Simulation summary

DFT-r2SCAN predicts that neutral V_Hf in TiHf4N4 in I4/m, #87 (μ_Hf at the Hf-rich limit) has an unrelaxed E_form of 3.57 eV.
r2SCAN+rVV10 predicts that neutral V_Sb in AgBaSb in P63/mmc, #194 (μ_Sb at the Sb-rich limit) has an unrelaxed E_form of 3.88 eV.
DFT-r2SCAN gives neutral V_Ca in Al2Ca3Ge2 in Immm, #71 (Ca-rich chemical potentials, position 4j, (x, y, z) = (0.5, 0, 0.19)) an unrelaxed E_form of 2.61 eV.
r2SCAN+rVV10 predicts that neutral V_Te in Y8SiTe3Se3 in R-3m, #166 (μ_Te at the Te-rich limit) has an unrelaxed E_form of 4.12 eV.
r2SCAN+rVV10 predicts that neutral V_Bi in Bi3SbTe6 in R-3m, #166 (μ_Bi at the Bi-rich limit) has an unrelaxed E_form of 2.25 eV.
r2SCAN+rVV10 predicts that neutral V_In in In8As7P in F-43m, #216 (lattice site 16e, (x, y, z) = (0.13, 0.13, 0.13), at the In-rich chemical potential) has an unrelaxed E_form of 4.31 eV.
DFT-r2SCAN predicts that a neutral Ga vacancy in Ta5Ga3 in I4/mcm (site 4a at 0 0 0.25, Ga-rich) has an unrelaxed E_form of 3.30 eV and a net magnetic moment change Δμ of 0.0 Bohr magnetons.
r2SCAN+rVV10 predicts that a neutral Te vacancy in CdZnTe2 in R3m (site 3a at 0 0 0.62, Te-rich) has an unrelaxed E_form of 3.83 eV and a net magnetic moment change Δμ of 0.0 Bohr magnetons.
DFT-r2SCAN gives neutral V_Pt in Cu3Pt in Pm-3m, #221 (μ_Pt at the Pt-rich limit) an unrelaxed E_form of 2.09 eV and a net magnetic moment change Δμ of 0.0 Bohr magnetons.
DFT-r2SCAN predicts that a neutral Ba vacancy in BaAl4O7 in Pmn21 (Ba-rich) has an unrelaxed E_form of 12.25 eV and a net magnetic moment change Δμ of 2 Bohr magnetons.
DFT-r2SCAN gives neutral V_Re in hcp rhenium in P63/mmc, #194 (μ_Re at the Re-rich limit) an unrelaxed E_form of 3.65 eV and a net magnetic moment change Δμ of 0.0 Bohr magnetons.
r2SCAN+U gives neutral V_P in CuFeO5P in Pnma, #62 (μ_P at the P-rich limit) an unrelaxed E_form of 15.69 eV and a net magnetic moment change Δμ of 1 Bohr magnetons.
DFT-r2SCAN gives neutral V_O in ilmenite-type zinc metatitanate in R-3, #148 (μ_O at the O-rich limit) an unrelaxed E_form of 5.85 eV and a net magnetic moment change Δμ of 0.0 Bohr magnetons.
DFT-r2SCAN gives neutral V_B in Ir12Ba7B12 in R-3m, #166 (18f site at (0.44, 0, 0), B-rich conditions) an unrelaxed E_form of 2.43 eV and a net magnetic moment change Δμ of 0.0 Bohr magnetons.
DFT-r2SCAN predicts that neutral V_O in Ti3Ca2O8 in C2/m, #12 (4i site at (0.1, 0, 0.41), O-rich conditions) has an unrelaxed E_form of 6.27 eV.
DFT-r2SCAN predicts that neutral V_Zn in 54R-zinc sulfide (under Zn-rich growth conditions, 3a site at x = 0, y = 0, z = 0.81) has an unrelaxed E_form of 4.80 eV.
DFT-r2SCAN predicts that neutral V_O in Nb2Ca4O9 in P21/c, #14 (lattice site 4e, (x, y, z) = (0.05, 0.7, 0.75), at the O-rich chemical potential) has an unrelaxed E_form of 6.74 eV and a net magnetic moment change Δμ of 0.0 Bohr magnetons.
DFT-r2SCAN predicts that neutral V_O in Zn2Na2O3 in P43212, #96 (8b lattice site, (x, y, z) = (0.01, 0.74, 0.59), O-rich chemical potential limit) has an unrelaxed E_form of 4.58 eV and a net magnetic moment change Δμ of 0.0 Bohr magnetons.
DFT-r2SCAN gives neutral V_Ag in ε-SnAg3 in Pmmn, #59 (under Ag-rich growth conditions, 2a site at x = 0.25, y = 0.25, z = 0.17) an unrelaxed E_form of 0.50 eV and a net magnetic moment change Δμ of 0.0 Bohr magnetons.
DFT-r2SCAN predicts that neutral V_Si in sinoite (disilicon dinitride oxide) (μ_Si at the Si-rich limit) has an unrelaxed E_form of 13.81 eV.
r2SCAN+rVV10 predicts that neutral V_Ba in Ba3Sb2O in Pbam, #55 (Wyckoff position 4g (0.03, 0.17, 0), Ba-rich limit) has an unrelaxed E_form of 5.21 eV and a net magnetic moment change Δμ of 0.0 Bohr magnetons.
r2SCAN+rVV10 gives a neutral Cd vacancy in Cd2TeSe in P3m1 (site 1b at 1/3 2/3 0.47, Cd-rich) an unrelaxed E_form of 3.19 eV and a net magnetic moment change Δμ of 0.0 Bohr magnetons.
DFT-r2SCAN predicts that a neutral Sm vacancy in Sm4N2S3 in C2/m (site 4i at 0.44 0 0.14, Sm-rich) has an unrelaxed E_form of 9.68 eV and a net magnetic moment change without the 4f contribution of 1 Bohr magnetons.
DFT-r2SCAN gives neutral V_Si in Ni7CoSi8 in P-1, #2 (2i site at (0.32, 0.24, 0.88), Si-rich conditions) an unrelaxed E_form of 2.19 eV and a net magnetic moment change Δμ of 0.0 Bohr magnetons.
DFT-r2SCAN predicts that neutral V_Ti in PdTiSi in Pnma, #62 (μ_Ti at the Ti-rich limit) has an unrelaxed E_form of 3.56 eV and a net magnetic moment change Δμ of 0.0 Bohr magnetons.
DFT-r2SCAN gives neutral V_O in Nb5Sr5O17 in Pnnm, #58 (Wyckoff position 4g (0.29, 0.29, 0), O-rich limit) an unrelaxed E_form of 6.86 eV and a net magnetic moment change Δμ of 0.0 Bohr magnetons.
r2SCAN+rVV10 predicts that a neutral Cd vacancy in chalcopyrite CdSnP2 in I-42d (Cd-rich) has an unrelaxed E_form of 3.52 eV and a net magnetic moment change Δμ of 0.0 Bohr magnetons.
DFT-r2SCAN predicts that neutral V_Zn in ZnMgO2 in P3m1, #156 (μ_Zn at the Zn-rich limit) has an unrelaxed E_form of 6.99 eV and a net magnetic moment change Δμ of 2 Bohr magnetons.
DFT-r2SCAN gives neutral V_Al in AlZn2O2N in Cmc21, #36 (μ_Al at the Al-rich limit) an unrelaxed E_form of 11.12 eV.
DFT-r2SCAN predicts that a neutral N vacancy in Sr2CaBN3 in P4/mmm (site 1a at 0 0 0, N-rich) has an unrelaxed E_form of 3.42 eV.
DFT-r2SCAN gives neutral V_O in benitoite-type SnBaSi3O9 (12l site at (0.09, 0.41, 0.11), under O-rich conditions) an unrelaxed E_form of 5.98 eV and a net magnetic moment change Δμ of 0.0 Bohr magnetons.
DFT-r2SCAN gives neutral V_O in Bi2O2S (bismuth oxysulfide) in Pnnm, #58 (μ_O at the O-rich limit) an unrelaxed E_form of 3.70 eV and a net magnetic moment change Δμ of 0.0 Bohr magnetons.